Calculated properties

Hf5Si3 (space group P6_3/mcm); PBEsol + spin-orbit coupling; highest phonon energy 47 meV
CaScPt2 (space group P4/mmm); r2SCAN; highest phonon energy 35 meV